formula, symmetry, system, functional, remark, result
Y2Hf3Zn2, R3m, "substitutional Ga impurity at the Zn site (next to 4 Hf, 4 Y and 3 Zn), 1 in 8", r2SCAN+SOC, -, electronic density of states near the Fermi level (within about 0.4 eV) 0.662 states/eV per atom
Y8C2BiSb3, Amm2, -, PBEsol, -, electronic density of states near the Fermi level (within about 0.4 eV) 0.695 states/eV per atom; shear modulus (VRH average) 32.55 GPa; E_VRH 84.86 GPa; ν_H 0.303; polycrystalline P-wave velocity 4.314 km s⁻¹; transverse elastic wave velocity in the polycrystal 2.292 km s⁻¹
YCu2Ga2, I4/mmm, -, r²SCAN, -, electronic density of states near the Fermi level (within about 0.4 eV) 0.447 states/eV per atom
Ti2Pd2Au2InAl, P-4m2, "neutral In-on-Pd antisite, 32-atom cell", BEEF-vdW, -, electronic density of states near the Fermi level (within about 0.4 eV) 0.609 states/eV per atom
SrCu2O3, Cmmm, -, PBEsol, -, electronic density of states near the Fermi level (within about 0.4 eV) 0.304 states/eV per atom
Mg3La3Ir2Au, P31m, "neutral Mg-on-Ir antisite, 27-atom cell", PBEsol, -, electronic density of states near the Fermi level (within about 0.4 eV) 0.692 states/eV per atom
Sr2BiF2, I4/mmm, -, r²SCAN, -, electronic density of states near the Fermi level (within about 0.4 eV) 0.154 states/eV per atom
Sc3Hf3MnTeSe, P-6, no spin, HSE06, -, electronic density of states near the Fermi level (within about 0.4 eV) 0.756 states/eV per atom
Ca3ZnN, Pm-3m, "substitutional As impurity at the N site, 1 in 8", PBEsol, -, electronic density of states near the Fermi level (within about 0.4 eV) 0.679 states/eV per atom
Zr2NiSi3, Fmmm, "neutral vacancy on the Zr sublattice (next to 2 Ni and 10 Si), 24-atom cell", r²SCAN, -, electronic density of states near the Fermi level (within about 0.4 eV) 0.353 states/eV per atom
VGe2, I4/mmm, -, r2SCAN+SOC, -, electronic density of states near the Fermi level (within about 0.4 eV) 0.446 states/eV per atom
VTeSe, P2/m, -, LDA, -, electronic density of states near the Fermi level (within about 0.4 eV) 0.822 states/eV per atom; spin polarization near the Fermi level 15.49 %; maximum atom-resolved spin moment 0.864 μ_B
TaCu3Zn2, P4/mmm, -, r²SCAN, -, electronic density of states near the Fermi level (within about 0.4 eV) 0.401 states/eV per atom
Sn2Ge9Si5, Cm, "Ga substituting for Ge (site 2 of 9), 1 in 27", r²SCAN, -, electronic density of states near the Fermi level (within about 0.4 eV) 0.064 states/eV per atom
Hf4Fe3Pt, Pmmm, spins alternating (100) planes, r²SCAN, -, electronic density of states near the Fermi level (within about 0.4 eV) 0.578 states/eV per atom; maximum atom-resolved spin moment 1.464 μ_B; energy relative to the ferromagnetically initialized state 29.17 meV per Fe atom
BaCu4Se3, Cmcm, -, PBEsol, -, electronic density of states near the Fermi level (within about 0.4 eV) 0.084 states/eV per atom
SrPdMnGe2, I-4m2, "neutral Pd vacancy, 25-atom cell", PBEsol, -, electronic density of states near the Fermi level (within about 0.4 eV) 0.566 states/eV per atom; spin polarization near the Fermi level 4.57 %; net spin magnetization integrated over the cell 14.61 μ_B; maximum atom-resolved spin moment 3.107 μ_B
Sc6RuBi2, P-62m, "neutral vacancy on the Bi sublattice, 27-atom cell", BEEF-vdW, -, electronic density of states near the Fermi level (within about 0.4 eV) 1.105 states/eV per atom
ZrCoGe, Pnma, +0.5% biaxial strain in the (001) plane, PBEsol, -, "electronic density of states near the Fermi level (within about 0.4 eV) 0.724 states/eV per atom; strain energy 0.633 meV atom⁻¹; average in-plane normal stress (+ tensile, − compressive) 1.284 GPa"
La4Ir4ZnPd3, P2/m, -, PBEsol, -, "electronic density of states near the Fermi level (within about 0.4 eV) 0.633 states/eV per atom; shear modulus (VRH average) 47.22 GPa; E_VRH 128.1 GPa; ω_max(Γ) of the simulation cell 251.4 1/cm; E_mix (ref. LaIrPd and LaIrZn, both Imma) -22.97 meV atom⁻¹; ν_H 0.357"
MnAl2Ge, Cmcm, spins ferromagnetic, PBEsol, -, electronic density of states near the Fermi level (within about 0.4 eV) 0.486 states/eV per atom; spin polarization near the Fermi level -24.45 %; maximum atom-resolved spin moment 0.387 μ_B
LiYbAg2SbP, P3m1, 1 + 1 superlattice, PBEsol, "doubtful: the average over energy may be far from the value at the Fermi level itself, and can even change the other way", electronic density of states near the Fermi level (within about 0.4 eV) 1.985 states/eV per atom
Sn3CoNi12, P4/mmm, -, vdW-DF2, -, electronic density of states near the Fermi level (within about 0.4 eV) 0.964 states/eV per atom; spin polarization near the Fermi level -31.77 %; maximum atom-resolved spin moment 1.758 μ_B
YSc4Ni5, P4/mmm, -, PBEsol, -, electronic density of states near the Fermi level (within about 0.4 eV) 0.687 states/eV per atom